Co$_{3}$MnTi$_{2}$ (space group P$\bar{3}$m1, No. 164) by r²SCAN → shortest Ti–Co distance 2.49 Å, shortest Mn–Co distance 2.52 Å
C$_{18}$H$_{18}$S$_{4}$ (space group P2$_{1}$/c, No. 14) by r²SCAN+rVV10 → distance to the convex hull 139 meV atom⁻¹, atomisation energy per atom 4.83 eV/atom, density 1.50 g/cm^3